Simulation summary

r2SCAN gives a neutral Mg vacancy in Mg3Rh2Al (Fd-3m) (Mg-rich) an energy of formation of 2.1 eV.
r2SCAN predicts that SrPtAs (I41md) has an intraband plasma frequency of 3.64 eV, an rms band velocity at the Fermi level of 5.70 ×10⁵ m/s, a resistivity–mean free path product (ρλ) of 21.5 ×10⁻¹⁶ Ω m², a plasma frequency along the direction where it is lowest of 3.25 eV, an ω_p,max of 3.82 eV and a ρ_0λ along the best axis of 19.0 ×10⁻¹⁶ Ω m².
r2SCAN gives In2ZnMgCa4 (#166) a second-order elastic constant C11 of 76.0 GPa, a second-order elastic constant C12 of 21.9 GPa, a second-order elastic constant C13 of 8.7 GPa, a second-order elastic constant C33 of 89.3 GPa, a second-order elastic constant C44 of 20.5 GPa and a second-order elastic constant C14 of -12.9 GPa.
r2SCAN+rVV10 predicts that NbTi3P5 (#59) (remark: the magnetic order is undecided) has a maximum local moment m_max of 0.41 μB, a magnetic polarization J of 0.10 T, a spin polarization ratio at the Fermi energy (absolute value) of 20 % and an E(lowest non-FM order) − E(FM) of 0.0 meV per magnetic atom.
r2SCAN with HSE06 band edges predicts that the TiSi2/GaP (110) metal-semiconductor junction (remark: this method failed a lab check: a barrier's change between two contacts on one III–V crystal; this method failed a lab check: a barrier's change between two nitrides or other such compounds on Si or Ge) has a φ_Bn of 1.03 eV and a φ_Bp of 1.20 eV.
r2SCAN+U predicts that Cr2AlBaO8 (#1) (remark: has imaginary modes; may be too low, without LO-TO splitting) has a maximum phonon frequency of 1029 cm^-1.
PBEsol predicts that Cu3TaS2Te2 (Cmm2) (at 2 GPa) has a lowest ω_opt(Γ) (< 0 if imaginary) of 66.11 cm^-1, a relative permittivity ε_r (electronic contribution, averaged over directions) of 8.926 and a n_∞ (orientational average) of 2.988.
r2SCAN predicts that Al4Ra (#139) has a principal EFG component V_zz at the Ra site of 6.22 ×10²¹ V/m² and a η_Q(Ra) of 0.00.
r2SCAN+rVV10 predicts that C12H8Cl2N4Ni (Fdd2) has an energy above the convex hull of 274 meV atom⁻¹, a cohesion energy of 5.15 eV/atom and a density of 1.83 g/cc.
HSE06+BSE predicts that LaK2RbBr6 (#146) ((0001) biaxial strain, ε = -1%) (remark: doubtful) has an E_b (lowest direct exciton) of 2.023 eV, an energy of the lowest optically active exciton of 3.837 eV and a RI at 589 nm (incl. excitons) of 1.798.
r2SCAN+rVV10 gives ReRbCl6 (#15) a magnitude of the Re spin magnetic moment with spin-orbit coupling of 1.20 μB and a net spin moment μ_S from a spin-orbit calculation of 1.94 μB per formula unit.
r2SCAN + SOC gives FeRh3Pt12 (P4/mmm) a spin part of the magnetisation of 0.47 T.
PBEsol gives Ti3O4 (#139) a density of states within about 0.4 eV of the Fermi energy of 0.361 states/eV per atom.
PBEsol predicts that the (110) surface plane of AlNiP (#216) (15.4 Å thin film) has a density of states within about 0.2 eV of the Fermi energy of 0.214 states/eV per atom.
r2SCAN gives Pb5S2SeTe2 (#107) ((110) biaxial strain, ε = +1.6%) a volume of 32 Å3/atom.
PBEsol predicts that Cu2Co3Ho (#191) has a plasma energy of the carriers of each spin of 2.1 eV, a single-spin density of states at the Fermi energy of 0.41 per eV per atom, a λ_ep in each spin channel of 0.25 and a transport electron-phonon coupling constant for each spin channel of 0.27.
r2SCAN+SOC predicts that Ga_Zn (site 1 of 2) in Zn3La5 (#123) (site fraction 1/12) has a density of states within about 0.4 eV of the Fermi energy of 1.004 states/eV per atom.
r2SCAN with HSE06 band edges predicts that N_O in NASICON-type RbSn2P3O12 (Wyckoff position 18f (0.09, 0.86, 0.7)) has a full width at half maximum of the emission band at 300 K for hole capture at charge -1 of 0.80 eV.
r2SCAN with HSE06 band edges predicts that La_Sr in SnSrTeO6 (#149) (under the most favorable growth conditions for the defect) (remark: further charges may be stable) has a formation energy (charge +1, Fermi level at VBM) of -2.85 eV.
r2SCAN predicts that V3Ti2Si4 (#14) has an intraband plasma frequency of 2.74 eV, an rms band velocity at the Fermi level of 2.99 ×10⁵ m/s, a resistivity–mean free path product (ρλ) of 20.6 ×10⁻¹⁶ Ω m², a plasma frequency along the direction where it is lowest of 2.49 eV, an ω_p,max of 2.98 eV and a ρ_0λ along the best axis of 17.9 ×10⁻¹⁶ Ω m².
r2SCAN+rVV10 gives Li3TeO4H (#11) a bulk elastic modulus of 35 GPa.
LDA gives the (010) surface plane of Hf3Co2Ge4 (#12) (4.0 Å thin film) (remark: doubtful: it includes the strain energy of another functional's geometry) a surface energy σ of 1.9 J/m².
r2SCAN gives TiVB2 (Pmma) a r2SCAN square-wire resistivity ρ (w = 8 nm, T = 300 K) of 17.5 μΩ·cm.
r2SCAN+rVV10 gives Zr2BiSe6 (#12) a DOS(E_F) of 0.29 per eV per atom.